Simulation summary

Task: estimate the r2SCAN+rVV10 result for cubic Sr3SnO(110) on cubic Cs(110).
Answer: W_sep 0.273 J/m², minimum interfacial distance 4.21 Å and CPD -0.232 eV

Task: estimate the r2SCAN result for tetragonal Ca2Ni4Ge3As in P4mm, #99.
Answer: optical absorption per unit volume of a small spherical particle in water between 400 and 700 nm 20 μm²/μm³ and optical absorption per unit volume of a small spherical particle in water between 700 and 1350 nm 9.8 μm²/μm³